Calculated properties

At the r2SCAN+rVV10 level, monoclinic Al2O3(100) deposited on SrRuO3(010) (remark: this method missed its lab check) shows a static permittivity of the film along the normal of 8.10.
At the r2SCAN+rVV10 level, a-SiO2 deposited on 4H-SiC(0001), slab 3 of 3 (remark: not checked against measurements) shows a static permittivity of the film along the normal of 3.91.